{"formula": "WCrSi4", "sg": "C2/m", "xc": "PBEsol", "unit cell volume (Z = 2) [Å³]": 150.6}
{"formula": "VIr3", "sg": "P63/mmc, no. 194", "xc": "r²SCAN+SOC", "unit cell volume [Å³]": 110.2, "number of atoms in the cell": 8}
{"formula": "Ba10Ni5Ta4O30", "sg": "R-3m, no. 166", "xc": "r²SCAN+U", "volume of the conventional unit cell (hexagonal axes) [Å³]": 2068, "number of atoms in the cell": 147}
{"formula": "MgIn2P2", "sg": "P63/mmc, no. 194", "xc": "PBEsol", "unit cell volume [Å³]": 224.3, "number of atoms in the cell": 10, "volume per atom [Å³]": 22.43}
{"formula": "PbSnSSe", "sg": "Amm2, no. 38", "xc": "LDA", "conventional cell volume (Z = 2) [Å³]": 197.2}
{"formula": "Cs2SnP2", "sg": "Ibam, no. 72", "xc": "r²SCAN", "volume of the conventional unit cell (20 atoms) [Å³]": 755.0}
{"formula": "Mn2NiAuSb2", "sg": "I-42d, no. 122", "xc": "r²SCAN", "unit-cell volume (Z = 4) [Å³]": 467.5}
{"formula": "TiNb2Cu", "sg": "P4mm", "xc": "r²SCAN", "conventional cell volume [Å³]": 64.69, "number of formula units Z": 1}